DFT results

When GdIn₃ (Pm-3m) is calculated with PBE, the μ_spin(Gd) is 7.01 Bohr magnetons.